DFT results

compound & space group & method & result \\
\hline
BiInS2Te & Imm2, #44 & DFT-PBE & cell volume V (Z = 4) 784.9 Å³ \\
Cu2Sb-type MnAlGe & P4/nmm, #129 & DFT (r2SCAN) & cell volume V (Z = 2) 88.98 Å³ \\
HfCu2Al & P4mm, #99 & DFT-PBE & cell volume V (Z = 1) 60.78 Å³ \\
Cs2Fe2O3Se & R32, #155 & DFT (r2SCAN) & cell volume V (hexagonal axes, Z = 3) 547.7 Å³ \\